Calculated properties

With PBEsol+DMFT, we obtain for CoPt2Ni8 [C2/m] a coefficient of the T-linear term in the electronic heat capacity of 212.4 mJ/(mol K²).